Calculated properties

According to r²SCAN+rVV10, BaO (100) on top of rhombohedral BaTiO₃ (112̄0) has a work of separation of 0.588 J/m², a shortest distance across of 2.56 Å and an interface dipole of -1.21 eV.
According to r²SCAN, monoclinic Zr₂Fe₇ (C2/m, no. 12) has an electrons per atom (filled shells, Zr 4d) of 3.2, a band centre from the Fermi level (filled shells, Zr 4d) of -2.39 eV, an electrons per atom (filled shells, Fe 3d) of 6.7 and a band centre from the Fermi level (filled shells, Fe 3d) of -2.55 eV.